formula & symmetry & case & method & remark & spin polarisation near the Fermi level [%] \\
\hline
Bi3CoRh4La2 & #115 & - & DFT (PBEsol) & doubtful & -28.92 \\
Ni2Mn (001) surface & #141 & 10.8 Å slab & r2SCAN+rVV10 & doubtful & -61.10 \\